DFT results

Compound & Space group & Case & Theory & Result \\
\hline
HfW₂O₈ (hafnium tungstate) & C2/c & - & the Bethe-Salpeter equation (on r²SCAN's bands) & lowest singlet exciton binding energy from the Bethe–Salpeter equation 1.128 eV; E(first bright exciton) − E(S_1) 90 meV; energy spacing from the lowest singlet exciton (S_1) to the first nondark one 1 meV; total oscillator strength density of the lowest-lying bright exciton 0.16 per nm³; oscillator strength of the first bright exciton along its strongest polarization direction 0.5 per nm³; singlet–triplet energy gap ΔE_ST 343.2 meV \\
zirconium niobium carbide ZrNb₂C₃ & P3̄m1 & with the lattice vectors of TaNb₂C₃ & PBEsol & ρ_ph(300 K) in the ab plane 17.68 micro-ohm cm; phonon-limited resistivity along the c axis at 300 K 17.16 micro-ohm cm; electron-phonon mass enhancement parameter λ 0.567; 300 K electron mean free path 6.262 nm \\